{"formula": "monoclinic B2ClLuO6Ra2", "sg": "No. 11", "xc": "r²SCAN", "conventional cell volume (24 atoms) [Å³]": 394.1}
{"formula": "SnPb3Se2Te2", "sg": "Fmm2", "xc": "MACE-MPA-0 (machine-learned potential)", "unit cell volume (32 atoms) [Å³]": 1061, "volume per atom [Å³]": 33.15}